DFT results

According to AM05, Cr5Ge3 (I4/mcm) has a volume of 12.2 Å³ per atom.